Computed values

Compound, Symmetry, Case, Theory, Remark, Result
Pt3Lu4Si, Pmn2_1, -, DFT-r2SCAN, -, rms electron velocity at the Fermi level 2.21 10⁵ m/s
CsMgAsO4·6H2O, F-43m, -, r2SCAN+rVV10, -, theoretical minimum direct band gap 4.99 eV
YAlN2, P3m1, -3% biaxial strain in the (0001) plane, DFT-PBEsol, -, C13 116.5 GPa; C33 265.4 GPa; C44 10.46 GPa; strain energy 15.01 meV per atom; average of the two in-plane principal stresses (tension taken as positive) -5.872 GPa; Poisson's ratio from the Hill-averaged bulk and shear moduli 0.406
CoRu2W, P-6m2, -, DFT (LDA), -, formation energy per atom 0.16 eV atom⁻¹
Mg4FeH6, Cmmm, "gap: HSE06, wavelength: 589, thickness: 500", "r2SCAN with independent particles and HSE06's gap, where absorption reaches 1 per μm", "by direct transitions alone, 0.17 eV above the indirect gap", absorption onset (α = 1 μm⁻¹) 1.58 eV
SrICl, P-62m, -, r2SCAN+rVV10, -, bulk modulus 36 GPa
ScPtKTe4, P3m1, -, rev-vdW-DF2, -, formation energy per atom -0.82 eV atom⁻¹
HP1-SiS2, P21/c, -, DD-r2SCANH, -, DD-r2SCANH minimum direct gap minus fundamental gap 0.24 eV
W6Nb, Fmmm, -, PET-OMat-S (machine-learned potential), -, lowest optical phonon frequency at Γ (imaginary shown as negative) 52.10 cm-1
AlHg3Cl4, P-1, -, r2SCAN+D4, -, formation energy per atom -1.11 eV atom⁻¹
NbSe2Cl2, C2/m, -, DFT-HSE06, -, theoretical E_gap 1.51 eV
LiLaGe, P6_3mc, -, DFT-r2SCAN, -, theoretical E_gap 0.00 eV